First-principles data

At the r²SCAN+U, quasi-harmonic to first order, at constant pressure, with the electrons' part, if any level, Li5V3O8 (space group C2/m, No. 12) shows a C_P (r²SCAN+U, T = 300 K) of 306 J/(mol K).

At the r²SCAN+U, quasi-harmonic to first order, at constant pressure, with the electrons' part, if any level, Cr2TiO5 (space group Cmcm, No. 63) shows a C_P (r²SCAN+U, T = 300 K) of 144.0 J/(mol K).